Computed values

With r2SCAN+rVV10, we obtain for metatelluric acid (H2TeO4) (#14) a density of 4.96 g/cm³, an energy above competing phases of -2 meV/atom and a cohesive energy of 3.70 eV/atom.
With r2SCAN+rVV10, we obtain for Ac2TcO4 (I4/mmm) a density of 8.98 g/cm³, an energy above competing phases of 107 meV/atom and a cohesive energy of 6.61 eV/atom.
Calculations on Pd2GaSn (#194) with DFT-r2SCAN yield a density of 9.67 g/cm³, an energy above competing phases of 51 meV/atom, a cohesive energy of 4.10 eV/atom and a states at Fermi level of 0.29 per eV per atom.
With r2SCAN+rVV10, we obtain for Na3PO4 (Pnma) a density of 2.52 g/cm³ and a cohesive energy of 4.67 eV/atom. When Na3PO4 (P-421c) is measured, the cohesive energy is 4.6 eV per atom (enthalpy of atomisation at 298 K).
Calculations on Cr3Pt (#223) with BEEF-vdW yield a density of 10.66 g/cm³ and a states at Fermi level of 0.61 per eV per atom.
Calculations on Rb3NbTe4 (P-421c) with r2SCAN+rVV10 yield a density of 4.24 g/cm³, an energy above competing phases of 32 meV/atom and a cohesive energy of 3.37 eV/atom.
Calculations on VCr2B2 (#51) with DFT-r2SCAN yield a density of 6.24 g/cm³, an energy above competing phases of 84 meV/atom, a cohesive energy of 5.26 eV/atom and a states at Fermi level of 0.34 per eV per atom.
With DFT-PBEsol, we obtain for TiOsP (#189) a density of 10.92 g/cm³ and a states at Fermi level of 0.83 per eV per atom.